RbMgVCl6 (C2) | r2SCAN+U+rVV10 | E_hull: 23 meV/atom | volumetric mass density: 2.47 g/cm³
LaPtAlO6 (P312), at 600 K | DFT (r2SCAN) | κph: 2.1 W/(m·K) | lattice contribution to thermal conductivity in the isotopically pure limit: 2.1 W/(m·K) | polycrystalline lattice thermal conductivity (100 nm grain size): 1.8 W/(m·K) | lattice component of thermal diffusivity: 0.70 mm²/s | ρc_v: 2.95 MJ/(m³ K) | heat-capacity-weighted anharmonic phonon linewidth as a percentage of frequency: 3.7
Ni3Pd4Ga (Im-3m) | DFT-PBEsol | bulk modulus B0: 205 GPa
β-LFP | r2SCAN+U | Li a-axis RMS displacement at 298 K: 0.157 Å | root-mean-square displacement of lithium atoms along b at 298 K: 0.104 Å | rms vibrational amplitude of lithium in the c direction at 298 K: 0.102 Å | Fe a-axis RMS displacement at 298 K: 0.081 Å | root-mean-square displacement of iron atoms along b at 298 K: 0.071 Å | rms vibrational amplitude of iron in the c direction at 298 K: 0.075 Å